Simulation summary

crystal  space group  method  result
ZrTiPd  Cmcm  r2SCAN  cell volume V (12 atoms) 216.6 Å³; volume per atom 18.05 Å³
Ga3P2As  I-4m2  PBEsol  unit cell volume 251.1 Å³; number of atoms in the cell 12
ZrTiCo2Bi2  P-4m2  PET-OMat-S+D3(BJ) (machine-learned potential)  unit-cell volume 111.3 Å³; number of formula units Z 1
ScSeS  Pnma  r2SCAN+rVV10  unit-cell volume 558.5 Å³; number of formula units Z 8
Sr8NiRh2  P-1  r2SCAN  volume of the unit cell (Z = 1) 433.8 Å³
PtFeNi6  Fm-3m  EAM (force field)  unit cell volume 354.2 Å³; number of atoms in the cell 32
Rh2Al  Pnma  r2SCAN  cell volume (Z = 4) 162.6 Å³
cotunnite hafnia  -  PBEsol  cell volume V 116.0 Å³; number of atoms in the cell 12